According to r2SCAN+rVV10, BrGa (C2/m) has a magnitude of C_Q(Br) of 198 MHz and a maximum bromine nuclear quadrupole resonance (NQR) frequency of 99.2 MHz. According to r2SCAN meta-GGA, NZnZr2 (Cmcm) has an elastic stiffness constant C44 of 79.3 GPa, an elastic stiffness constant C55 of 102 GPa and an elastic stiffness constant C66 of 78.3 GPa. At the r2SCAN meta-GGA level, AgBaO8Ru2 (C2/m) shows a zz component of the Ru electric-field-gradient tensor in its principal axis system of 1.45 ×10²¹ V/m², a Ru quadrupolar asymmetry parameter η_Q of 0.98, a magnitude of C_Q(Ru) of 16.2 MHz and a maximum ruthenium nuclear quadrupole resonance (NQR) frequency of 4.30 MHz. According to r2SCAN meta-GGA, CFeGeSc2 (P4/mmm) has an average Bader volume of Sc of 10.6 Å³, an average Bader volume of Fe of 14.3 Å³, an average Bader volume of Ge of 28.1 Å³ and an average Bader volume of C of 13.6 Å³.